| Crystal | Symmetry | System | Method | Result | expt. |
|---|---|---|---|---|---|
| Mg8SiGe3 | Pm-3m | - | PBEsol | direction-averaged CLTE at room temperature 15.09 ppm/K; average Grüneisen parameter at room temperature 1.363; heat capacity at room temperature under constant pressure 280.8 J/(mol K); entropy at 298.15 K 345.0 J/(mol K) | - |
| Y3AgIr2 | P-3m1 | - | PET-OMAD-S (machine-learned potential) | direction-averaged CLTE at room temperature 10.61 ppm/K; average Grüneisen parameter at room temperature 1.799; heat capacity at room temperature under constant pressure 147.84 J/(mol K); entropy at 298.15 K 255.42 J/(mol K) | - |
| monoclinic FeNiSi₂ | No. 4 | element: Ni | r2SCAN, harmonic, at constant volume | constant-volume heat capacity at 298 K (r2SCAN, harmonic approximation) 84.0 J/(mol K) | - |
| cubic CsRbV₂F₆ | No. 225 | element: V | a learned potential, harmonic, on a structure that the potential relaxed and DFT didn't | upper-to-lower edge frequency ratio of the lowest phonon band gap (machine-learning potential, 1 if no gap) 1.09; ZPE (MLIP) 42.6 meV atom⁻¹; vibrational entropy at 298 K from a machine-learning potential 277 J/(mol K); V phonon band center (MLIP) 259 cm⁻¹; MLIP-predicted per-axis RMS thermal displacement of V atoms at 298 K 0.070 Å | - |
| CuInTe2 | I-42d | - | PET-OMAD-S (machine-learned potential) | direction-averaged CLTE at room temperature 7.561 ppm/K; average Grüneisen parameter at room temperature 0.815; heat capacity at room temperature under constant pressure 97.24 J/(mol K); entropy at 298.15 K 175.88 J/(mol K) | linear thermal expansion coefficient = 7.1 10⁻⁶/K, standard entropy = 180.8 J/(mol K) (298 K, integrated from measured Cp, low-temperature calorimetry) |
| tetragonal NaPdH | No. 123 | - | PET-OMAD, harmonic (on a structure that the potential relaxed and DFT didn't) | upper-to-lower edge frequency ratio of the lowest phonon band gap (machine-learning potential, 1 if no gap) 1.75; ZPE (MLIP) 75.2 meV atom⁻¹; vibrational entropy at 298 K from a machine-learning potential 81.9 J/(mol K); harmonic heat capacity at 298 K by a learned potential 57.9 J/(mol K) | - |
| trigonal SrAlSiH | No. 156 | - | PBEsol | direction-averaged CLTE at room temperature 13.01 ppm/K; average Grüneisen parameter at room temperature 1.147; heat capacity at room temperature under constant pressure 73.92 J/(mol K); entropy at 298.15 K 88.52 J/(mol K) | - |
| orthorhombic SrFe₂O₄ | No. 36 | - | a learned potential, harmonic, on a structure that the potential relaxed and DFT didn't | upper-to-lower edge frequency ratio of the lowest phonon band gap (machine-learning potential, 1 if no gap) 1.03; ZPE (MLIP) 61.2 meV atom⁻¹; vibrational entropy at 298 K from a machine-learning potential 159.6 J/(mol K) | - |